Simulation summary

With BEEF-vdW, we obtain for MgZn2SSe2 in I-4m2 ((100) biaxial strain, ε = +3%) an atomic volume of 24.7 Å³ per atom.

With r2SCAN+U+rVV10, we obtain for CsCrPuCl6 in C2 an atomic volume of 34.0 Å³ per atom.